* HgCdTe2 in P-4m2: Stillinger-Weber (force field) unit-cell volume 135.4 Å³, number of formula units Z 1
* cubic Cu2AuIn in F-43m: PBE volume of the conventional unit cell (Z = 4) 257.6 Å³